First-principles data

| Crystal | Symmetry | Theory | Average bond length from Hg to its 4 closest atoms [angstrom] | Average bond length from Sn to its 4 closest atoms [angstrom] |
|---|---|---|---|---|
| Cd₂SnHgS₂Te₂ | Cm, monoclinic | DFT-r2SCAN | 2.723 | 2.864 |